Simulation summary

Y2Ni2O7 (space group No. 227), (211) slab, spin-paired calculation | r²SCAN+U+rVV10 | surface energy: 1.98 J/m²
CsRb2PdF6 (space group No. 14) | r²SCAN | net magnetic moment: 0.00 μB per atom
Hf2TiNi2Pd2As4 (space group No. 6) | r²SCAN | rms displacement at 298 K (Hf, a): 0.068 Å | rms displacement at 298 K (Hf, b): 0.068 Å | rms displacement at 298 K (Hf, c): 0.066 Å | rms displacement at 298 K (Ti, a): 0.070 Å | rms displacement at 298 K (Ti, b): 0.077 Å | rms displacement at 298 K (Ti, c): 0.071 Å
Ta9VO25 (space group I-4), Si on V's site | DD-RSH-CAM (remark: further charges may be stable) | transition level above valence band (0/-1): 1.69 eV | transition level below conduction band (0/-1): 3.59 eV
InP3O9 (space group No. 9), hole transport | HSE06 + spin-orbit coupling (remark: The holes are so heavy that they may hop rather than move in bands, which the calculation assumes) | Seebeck coefficient at 600 K (doping 1e+18 per cm³): 794 μV/K | Seebeck coefficient at 600 K (doping 1e+19 per cm³): 596 μV/K | Seebeck coefficient at 600 K (doping 1e+20 per cm³): 397 μV/K | Seebeck coefficient at 600 K (doping 1e+21 per cm³): 202 μV/K
Sr2Pt3Al4Ge (space group No. 115) | MS-PBEl | density of states within about 0.4 eV of the Fermi level: 0.476 states/eV per atom
CuAu2Te4 (space group C2/m) | AM05 | formation energy: 0.08 eV per atom
USiSe (space group No. 139), (100) slab, 7.7 Å thick film | GGA-PBEsol | computed band gap: 0.00 eV
Cr3SBr7 (space group No. 156) | r²SCAN+U+rVV10 | energy above hull: 24 meV/atom | density: 4.54 g/cm³
Sr2CuF7 (space group C2/c) | r²SCAN | elastic constant (C44): 4.4 GPa | elastic constant (C55): 9.5 GPa | elastic constant (C66): 19.4 GPa | elastic constant (C15): 0.2 GPa | elastic constant (C25): 4.8 GPa | elastic constant (C35): 2.7 GPa
Ce3CBi (space group No. 221) | r²SCAN | mean Bader basin volume (Ce): 23.3 Å³ | mean Bader basin volume (C): 16.0 Å³ | mean Bader basin volume (Bi): 44.0 Å³
SrTa2O6 (space group No. 123), (001)-plane biaxial strain: -1% | HSE06+BSE | reflectance at 589 nm: 15.50 % | refractive index at 589 nm: 2.299